Computed values

bismuth tungstate (space group Fmm2) by r2SCAN+D4 -> volume of the conventional unit cell 494.6 Å³, number of formula units Z 4, volume per atom 13.74 Å³
MgZnHF<sub>3</sub> (space group Cmcm) by PBEsol -> volume of the conventional unit cell (24 atoms) 258.6 Å³
KTaS3 (space group Pm-3m) by CHGNet 0.3.0 (machine-learned potential) -> volume of the conventional unit cell 114.5 Å³, number of atoms in the cell 5
Sc4Zr3Pt8 (space group Pm-3m) by r²SCAN -> volume of the conventional unit cell (15 atoms) 279.8 Å³
AlSeCl (space group Pmn2<sub>1</sub>) by r2SCAN+rVV10 -> volume of the conventional unit cell (Z = 2) 154.7 Å³
HfZrO (space group Cmmm) by r2SCANh -> volume of the conventional unit cell 188.0 Å³, number of atoms in the cell 12, volume per atom 15.67 Å³
TaAlRu4 (space group F-43m) by PBEsol -> volume of the conventional unit cell (Z = 4) 357.2 Å³
InMnVF<sub>6</sub> (space group P312) by PBEsol -> volume of the conventional unit cell 148.0 Å³, number of atoms in the cell 9
Pd<sub>6</sub>Mn<sub>5</sub>Fe (space group C2/m) by PBEsol (remark: not the ground state) -> volume of the conventional unit cell 341.1 Å³, number of formula units Z 2
TaNbW2Se8 (space group Pmm2) by PBE+D3(BJ) -> volume of the conventional unit cell 245.9 Å³, number of atoms in the cell 12
K<sub>4</sub>CaNi<sub>3</sub>F<sub>12</sub> (space group Cmmm) by PBE+U -> volume of the conventional unit cell (Z = 2) 580.8 Å³, volume per atom 14.52 Å³
antifluorite Na2S (space group Fm-3m) by PET-OMAD-S (machine-learned potential) -> volume of the conventional unit cell (Z = 4) 275.5 Å³, volume per atom 22.96 Å³